- TaNb3C2Se4 [Cm]: MACE-MPA-0 (machine-learned potential) (remark: doubtful: it includes the strain energy of another functional's geometry) enthalpy of mixing ΔH_mix from the R3̄m end members Nb₂CSe₂ and Ta₂CSe₂ -4.032 meV atom⁻¹